r2SCAN+rVV10 gives tetragonal BiYS (space group P4/nmm, no. 129) an occupied S 3p band centre relative to EF of -3.58 eV.

r2SCAN+rVV10 gives orthorhombic La4GeP2 (space group Cmcm, no. 63) an occupied Ge 4p band centre relative to EF of -1.35 eV, an electron occupation of the 3p subshell per phosphorus atom of 3.7 and an occupied P 3p band centre relative to EF of -2.58 eV.

r2SCAN+rVV10 predicts that monoclinic La6Ge3TeSe2 (space group C2/m, no. 12) has an occupied Se 4p band centre relative to EF of -3.33 eV.

r2SCAN+rVV10 gives monoclinic Pu2CdCs3S6 (space group C2/m, no. 12) an occupied Pu 5f band centre relative to EF of -1.45 eV, an electron occupation of the 3p subshell per sulfur atom of 4.8 and an occupied S 3p band centre relative to EF of -2.63 eV.

r2SCAN gives orthorhombic AmCuBaS3 (space group Cmcm, no. 63) an occupied Am 5f band centre relative to EF of -0.81 eV, an electron occupation of the 3p subshell per sulfur atom of 4.9 and an occupied S 3p band centre relative to EF of -3.10 eV.

r2SCAN gives tetragonal Ni3FeLa2As4 (space group P-4m2, no. 115) an occupied Ni 3d band centre relative to EF of -2.13 eV, an electron occupation of the 4s subshell per arsenic atom of 1.6, an occupied As 4s band centre relative to EF of -11.76 eV, an electron occupation of the 4p subshell per arsenic atom of 3.7 and an occupied As 4p band centre relative to EF of -4.12 eV.

r2SCAN+rVV10 gives monoclinic Ag5Si2Te7 (space group Cc, no. 9) an occupied Te 5p band centre relative to EF of -2.64 eV.

r2SCAN+rVV10 predicts that trigonal Y3SbAs2 (space group P-3m1, no. 164) has an occupied As 4s band centre relative to EF of -10.56 eV, an electron occupation of the 4p subshell per arsenic atom of 4.0 and an occupied As 4p band centre relative to EF of -2.49 eV.

r2SCAN+rVV10 predicts that tetragonal Bi4InCa2 (space group I4/mmm, no. 139) has an occupied Bi 6p band centre relative to EF of -2.43 eV.

r2SCAN+rVV10 predicts that Cs3CaNp3S8 (space group R-3m) has an occupied S 3p band centre relative to EF of -2.79 eV.

r2SCAN+rVV10 gives Ba2Sn2Sb2As (space group C2/m) an occupied Sb 5s band centre relative to EF of -8.59 eV, an electron occupation of the 5p subshell per antimony atom of 4.0, an occupied Sb 5p band centre relative to EF of -1.70 eV, an electron occupation of the 4s subshell per arsenic atom of 1.7, an occupied As 4s band centre relative to EF of -10.11 eV and an electron occupation of the 4p subshell per arsenic atom of 4.3.

r2SCAN predicts that tetragonal NbTaSi2As2 (space group P4mm, no. 99) has an occupied As 4s band centre relative to EF of -11.55 eV, an electron occupation of the 4p subshell per arsenic atom of 3.4 and an occupied As 4p band centre relative to EF of -3.86 eV.